Computed values

chalcostibite CuSbS2 (space group Pnma, No. 62), Ru substitutional on Cu, 1 in 8 | GGA-PBEsol (remark: doubtful) | substitution energy 1.59 eV
LaIn2Al intermetallic (space group P4/mmm, No. 123) | r²SCAN | permittivity at 633 nm (ε1) -20 | permittivity at 633 nm (ε2) 28
KZn2ScO4 (potassium zinc scandium oxide) (space group R-3m, No. 166) | r²SCAN | volume 12.7 Å³/atom
SrVNiAs2 (strontium vanadium nickel arsenide) (space group I-4m2, No. 119) | GGA-PBEsol | elastic constant C13 55.22 GPa | elastic constant C33 83.95 GPa | elastic constant C44 31.96 GPa | largest spin moment on one atom 1.040 μB | Poisson's ratio (Hill average) 0.296 | longitudinal speed of sound in a polycrystal 4.456 km/s
Cu15Ti2V3S20 (copper titanium vanadium sulfide) (space group P-42m, No. 111) | r²SCAN | nearest neighbours (V–S) 2.20 Å | nearest neighbours (Ti–S) 2.26 Å | nearest neighbours (Cu–S) 2.28 Å
UGa2 intermetallic (space group P6/mmm, No. 191) | r²SCAN | states at the Fermi level 0.64 per eV per atom
K3Cu8Se6 (potassium copper selenide) (space group C2/m, No. 12) | r²SCAN | states at the Fermi level 0.33 per eV per atom
La2NiGa7 (space group I41md) | r²SCAN | states at the Fermi level 0.25 per eV per atom
Sb–BP(110) interface | r2SCAN with HSE06 band edges (remark: this method failed a lab check: a barrier's change between two contacts on one III–V crystal; this method failed a lab check: a barrier's change between two nitrides or other such compounds on Si or Ge) | electron barrier 1.35 eV | hole barrier 0.60 eV
ordered Sc0.75Al0.25N (space group Pmmn, No. 59) | PET-OMAD-S (machine-learned potential) | volume 10.5 Å³/atom
InNb4O6 (indium niobium oxide) (space group P4/mmm, No. 123) | r²SCAN | root-mean-square Fermi velocity 4.57 10⁵ m/s
ScNiSi–GaN(0001) interface | r2SCAN with HSE06 band edges (remark: this method failed its lab check) | electron barrier 1.12 eV | hole barrier 2.04 eV
SrPdWO6 (strontium palladium tungsten oxide) (space group P312, No. 149), at 300 K | r²SCAN | cubic forces at classical thermal displacements percent of harmonic 16 | four phonon percent of heat carrying phonons scattering 5 | tunnelling percent of conductivity 4
GdYS3 (gadolinium yttrium sulfide) (space group Pnma, No. 62) | HSE06 | theoretical band gap 1.56 eV
ordered Sc0.125Ga0.875N (space group Cm, No. 8) | r²SCAN | energy above hull 71 meV/atom | cohesive energy 4.66 eV/atom | density 5.70 g/cm³
Au2GaSb2 (gold gallium antimonide) (space group Cmc2_1, No. 36) | GGA-PBEsol | energy of formation -0.06 eV/atom
Al2KGeAs (space group Pnma, No. 62) | r2SCAN+rVV10 | density 3.43 g/cm³ | energy above competing phases 33 meV/atom | cohesive energy 3.51 eV/atom
Sc5P4Se (space group I4/m, No. 87) | r²SCAN | mean Bader charge (Sc) 1.70 e | mean Bader charge (P) -1.78 e | mean Bader charge (Se) -1.38 e
rhombohedral YOF(0001) covered by cubic CoAl(111) | r2SCAN+rVV10 (remark: this method failed a lab check: work of separation) | work of separation 1.12 J/m²
K2PaUS6 (potassium protactinium uranium sulfide) (space group P4/mmm, No. 123) | r2SCAN+rVV10 | mean Bader basin volume (K) 23.3 Å³ | mean Bader basin volume (Pa) 18.4 Å³ | mean Bader basin volume (U) 18.2 Å³ | mean Bader basin volume (S) 32.9 Å³
Zr7O11N2 (space group P1, No. 1) | r2SCAN shifted to the HSE06 gap | refractive index at 589 nm (at 48° from b) 2.32 | refractive index at 589 nm (at 25° from c) 2.32 | refractive index at 589 nm (at 31° from a) 2.34
Se (space group C222_1, No. 20) | r2SCAN+rVV10 shifted to the HSE06 gap | refractive index at 589 nm (along a) 3.55 | refractive index at 589 nm (along b) 3.04 | refractive index at 589 nm (along c) 3.73; vs lab value: Se (P3121): refractive index = 3.46 (single crystal, at 3390 nm, along c); Se (trigonal, P3121): refractive index = 2.737 (single crystal, at 1150 nm, in the basal plane, 296 K)
Hf2CrB6 (hafnium chromium boride) (space group P6/mmm, No. 191) | r²SCAN | permittivity at 633 nm (ε1) 4.5 | permittivity at 633 nm (ε2) 15
ordered Hf0.5Zr0.5Mo2 (space group F-43m, No. 216) | Ziman's formula (on r2SCAN's electron-phonon coupling, with PBEsol's spin-orbit correction) | rise of the phonon-limited resistivity with temperature at 300 K in r2SCAN, with any correction for spin-orbit coupling 0.371 % per K